r2SCAN+rVV10 run on Fm-3m TiC(100) with a Pm-3m BaZrO3(100) overlayer (remark: it rests on a soft mode; an idealized interface; this method failed its lab check) finished: relaxed-ion inverse interface capacitance = 1.2 m²/F, ΔEOT in the static (relaxed-ion) limit = 0.4 Å